Calculated properties

* YNbAsO in P4/nmm, No. 129: DFT (r2SCAN) yttrium 4d density of states at the Fermi energy per eV per yttrium atom 0.060, niobium 4d density of states at the Fermi energy per eV per niobium atom 1.14, arsenic 4s density of states at the Fermi energy per eV per arsenic atom 0.021, arsenic 4p density of states at the Fermi energy per eV per arsenic atom 0.30, oxygen 2p density of states at the Fermi energy per eV per oxygen atom 0.042
* Hf3ZrAl8 in R3m: DFT (r2SCAN) hafnium 5d density of states at the Fermi energy per eV per hafnium atom 0.53, zirconium 4d density of states at the Fermi energy per eV per zirconium atom 0.61, aluminum 3p density of states at the Fermi energy per eV per aluminum atom 0.025